First-principles data

CoNi3Si6P2 in R-3m, (01-12)-oriented surface, no spin by DFT-r2SCAN → γ_surf 0.98 J/m2
SrV2O4 in I41/amd by r2SCAN+U → total magnetic moment per atom 0.57 μB/atom
LaFe4Al8 in P1 by DFT-r2SCAN → V/N 15.4 Å³/atom
YMg2PO6 in R-3 by r2SCAN+rVV10 → ρ 4.29 g cm⁻³, energy above the convex hull of competing phases 369 meV/atom, cohesive energy per atom 5.72 eV per atom